Simulation summary

| Crystal | Symmetry | Theory | Relative width of the superconducting gap distribution on the Fermi surface (r2SCAN functional) [%] | Clean-limit coherence length (r2SCAN) [nm] | r2SCAN London penetration depth λL in the clean limit [nm] | Twice the first moment of the Eliashberg function α²F(ω) in r2SCAN [meV²] | Allen–Dynes logarithmic average frequency [meV] |
|---|---|---|---|---|---|---|---|
| Nb3GaC | Cmcm | r2SCAN meta-GGA | 62 | 193 | 73 | 441 | 20.7 |